DFT results

ordered Ta0.5Nb0.5C (P-6m2) by r²SCAN => volume of the conventional unit cell 52.40 Å³, number of atoms in the cell 4, volume per atom 13.10 Å³
IrPtNi2Si4 (Pm) by PBEsol => cell volume (Z = 1) 106.2 Å³
InGaP2 (R3m) by PBEsol => cell volume V (hexagonal axes) 545.3 Å³, number of formula units Z 6
Fe3Co3Pt2 (R-3m) by r²SCAN => cell volume V (hexagonal axes, 24 atoms) 301.9 Å³
MgCdSSe (Cm) by r²SCAN => volume of the conventional unit cell 411.7 Å³, number of formula units Z 4, volume per atom 25.73 Å³
La4Au3Ga (Pmm2) by PET-OMat-S (machine-learned potential) => volume of the unit cell 224.2 Å³, number of formula units Z 1
wurtzite InN (P63mc) by SevenNet-l3i5+D3(BJ) (machine-learned potential) => cell volume 63.15 Å³, number of formula units Z 2
Ba2H3Br (P-3m1) by r²SCAN => unit cell volume (Z = 1) 131.2 Å³